Bi2Mg4O9 in P-3c1, start: r²SCAN by G0W0@r2SCAN → min. E$_{g}$^dir (G0W0, r2SCAN start) 3.61 eV, direct QP gap minus fundamental QP gap (G_0W_0 from r2SCAN) 0.03 eV
rhombohedral RbSmS$_{2}$ in R$\bar{3}$m, start: r²SCAN by G0W0@r2SCAN (remark: 4f levels left out) → min. E$_{g}$^dir (G0W0, r2SCAN start) 4.55 eV, direct QP gap minus fundamental QP gap (G_0W_0 from r2SCAN) 0.55 eV